Computed values

r²SCAN+rVV10 run on cubic Na3HTe (space group Pm-3m) finished: unit-cell volume = 103.6 Å³, number of formula units Z = 1
SevenNet-l3i5 (machine-learned potential) run on orthorhombic MgHf2O5 (space group Cmcm) finished: volume of the unit cell (32 atoms) = 431.1 Å³
rSCAN run on B2 NbRu (space group Pm-3m) finished: unit cell volume (Z = 1) = 31.81 Å³, volume per atom = 15.91 Å³
PET-OMat-S (machine-learned potential) run on hexagonal Pt3Sn (space group P63/mmc) finished: unit cell volume = 133.8 Å³, number of atoms in the cell = 8
r²SCANh run on tetragonal Ba2PH (space group P4/nmm) finished: unit cell volume (Z = 2) = 220.2 Å³
mBEEF run on cubic Y2PtCd (space group Fm-3m) finished: unit cell volume = 370.5 Å³, number of atoms in the cell = 16, volume per atom = 23.15 Å³
MACE-MPA-0 (machine-learned potential) run on monoclinic Ba2CaMgPt4Ga4 (space group C2/m) finished: unit cell volume (24 atoms) = 548.0 Å³
PET-OMat-S+D3(BJ) (machine-learned potential) run on 3R-WSe2 finished: unit cell volume (hexagonal axes, Z = 3) = 179.8 Å³